First-principles data

At the r2SCAN level, Mn2Be in I4/mcm (no spin) shows a density of 7.09 g/cm³, a cohesive energy of 3.21 eV/atom and a states at Fermi level of 0.92 per eV per atom.
At the r²SCAN+U level, Cs3Co2Fe2O8 in P1, no. 1 shows a density of 4.40 g/cm³.
According to r2SCAN, Rb2NaCrI6 in P-3m1, no. 164 has a density of 3.89 g/cm³, an energy above competing phases of 21 meV/atom and a cohesive energy of 2.59 eV/atom.
At the r²SCAN+rVV10 level, KTiSb in P4/nmm shows a density of 3.95 g/cm³, a cohesive energy of 3.40 eV/atom and a states at Fermi level of 0.082 per eV per atom.
According to r2SCAN, MgV8O9 in Pmmn, no. 59 has a density of 5.45 g/cm³.
At the PBE level, CsSbCl6 in R-3 shows a density of 2.79 g/cm³, an energy above competing phases of 14 meV/atom and a cohesive energy of 2.61 eV/atom.
At the r2SCAN level, Cs3CuF5 in C2/c, no. 15 shows a density of 4.55 g/cm³, an energy above competing phases of 93 meV/atom and a cohesive energy of 3.67 eV/atom.
As measured, AgSbS2 (miargyrite, C2/c) has a density of 5.36 g/cm³. At the r2SCAN level, AgSbS2 in Fd-3m, no. 227 shows a density of 5.72 g/cm³, an energy above competing phases of 70 meV/atom and a cohesive energy of 3.02 eV/atom.
According to r2SCAN, NaSbO2 in C2/c, no. 15 has a density of 4.75 g/cm³, an energy above competing phases of 13 meV/atom and a cohesive energy of 3.94 eV/atom.
At the r2SCAN level, KCaBi in P4/nmm, no. 129 shows a density of 3.91 g/cm³ and an energy above competing phases of -76 meV/atom.
According to r2SCAN, Sr8TiSn3O16 in Immm has a density of 5.56 g/cm³, an energy above competing phases of 7 meV/atom and a cohesive energy of 5.46 eV/atom.
At the PBE level, LaYB8 in Cmmm, no. 65 shows a density of 4.89 g/cm³, an energy above competing phases of 6 meV/atom, a cohesive energy of 6.42 eV/atom and a states at Fermi level of 0.11 per eV per atom.
At the r2SCAN level, Li3FeZrN3 in R3m, no. 160 shows a density of 4.42 g/cm³, an energy above competing phases of 119 meV/atom, a cohesive energy of 4.54 eV/atom and a states at Fermi level of 0.10 per eV per atom.
According to r2SCAN, TeOF2 in P2_1, no. 4 has a density of 4.91 g/cm³, an energy above competing phases of -10 meV/atom and a cohesive energy of 3.54 eV/atom.
According to r2SCAN, Lu2Ni2Ge in Immm, no. 71 has a density of 10.51 g/cm³, a cohesive energy of 5.01 eV/atom and a states at Fermi level of 0.62 per eV per atom.
At the r2SCAN level, CaCu2O4 in Cmmm shows a density of 4.38 g/cm³ and a cohesive energy of 4.47 eV/atom.